## MgPtSn2 (space group R-3m)
r²SCAN results
unit cell volume (hexagonal axes): 550.6 Å³
number of formula units Z: 6
volume per atom: 22.94 Å³

## In2NAs (space group P3m1)
AM05 results
cell volume (4 atoms): 85.40 Å³

## andalusite-type Al2GeO5
r²SCAN results
cell volume V: 361.6 Å³
number of formula units Z: 4
volume per atom: 11.30 Å³

## Pd12Sn3Sb (space group Fmm2)
PET-MAD-S 1.6 (machine-learned potential) results
cell volume: 1032 Å³
number of formula units Z: 4

## β-MnO2 (space group P42/mnm)
PBEsol results
conventional cell volume (Z = 2): 54.24 Å³

## CoB (space group Pnma)
r²SCAN results
volume of the conventional unit cell (8 atoms): 60.64 Å³
volume per atom: 7.580 Å³

## ZrMnNi4 (space group F-43m)
r²SCAN results
volume of the unit cell (Z = 4): 307.0 Å³
volume per atom: 12.79 Å³

## ScSeF (space group Cmcm)
PET-MAD-S 1.6 (machine-learned potential) results
conventional cell volume: 220.3 Å³
number of formula units Z: 4

## YScCd (space group I4mm)
AM05 results
volume of the unit cell: 147.7 Å³
number of atoms in the cell: 6

## Sr2Ag (space group I4/mcm)
PET-OMat-S (machine-learned potential) results
unit cell volume: 463.5 Å³
number of atoms in the cell: 12
volume per atom: 38.63 Å³

## D022 NbGa3
PET-OMAD-S (machine-learned potential) results
cell volume: 123.6 Å³
number of atoms in the cell: 8

## Zr4C3Cl2 (space group P-3m1)
r²SCAN results
unit cell volume (9 atoms): 147.1 Å³

## purple plague (AuAl2) (space group Fm-3m)
HSE12+SOC results
volume of the conventional unit cell (12 atoms): 215.5 Å³

## Y5GeSi2 (space group I4/mcm)
r²SCAN results
volume of the unit cell (Z = 4): 784.0 Å³

## C2H8IN (space group C2/m)
r²SCAN+D3(BJ) results
unit cell volume: 536.8 Å³
number of formula units Z: 4

## zircon-type ThGeO4
revTPSS results
volume of the conventional unit cell (24 atoms): 347.3 Å³

## Sn3N4 (space group I-43d)
MACE-MPA-0 (machine-learned potential) results
unit-cell volume: 433.8 Å³
number of atoms in the cell: 28

## AlC (space group P-3)
r²SCAN+rVV10 results
unit-cell volume (76 atoms): 952.3 Å³

## Mg2Zn4S5Te (space group Cm)
PBEsol results
cell volume V: 520.3 Å³
number of atoms in the cell: 24

## InGa4Sb5 (space group R3m)
LDA results
unit cell volume (hexagonal axes): 869.7 Å³
number of formula units Z: 3

## ordered K0.2Na0.8I (space group Immm)
r²SCAN results
volume of the conventional unit cell (20 atoms): 719.4 Å³

## rhombohedral Ni3C
r²SCAN results
unit-cell volume (hexagonal axes, 24 atoms): 229.9 Å³

## Al(NO3)2F (space group P41)
r²SCAN+rVV10 results
unit cell volume: 489.6 Å³
number of formula units Z: 4

## PbCdOCl2 (space group P21/c)
r²SCAN results
unit cell volume (20 atoms): 459.3 Å³

## Fe7Pd (space group Im-3m)
PBEsol results
unit cell volume: 188.9 Å³
number of formula units Z: 2

## Ba3SrTa2O9 (space group P-3m1)
PBEsol results
conventional cell volume (Z = 1): 231.7 Å³

## TiTaGe2As2 (space group P4mm)
r²SCAN results
unit cell volume: 100.3 Å³
number of atoms in the cell: 6

## Sr2GeSe4 (space group P21/m)
PBEsol results
conventional cell volume (Z = 2): 385.5 Å³

## BaTi2HfO6 (space group P4/mmm)
SevenNet-0 (machine-learned potential) results
cell volume V (Z = 1): 122.2 Å³

## AlSiGeTaO8 (space group I-4m2)
r²SCAN results
volume of the conventional unit cell (Z = 2): 241.4 Å³

## WTiRh6 (space group P-6m2)
MACE-MPA-0 (machine-learned potential) results
unit cell volume (8 atoms): 114.7 Å³
volume per atom: 14.34 Å³

## Pa2Ir6B (space group Fm-3m)
PBEsol results
volume of the conventional unit cell: 558.7 Å³
number of formula units Z: 4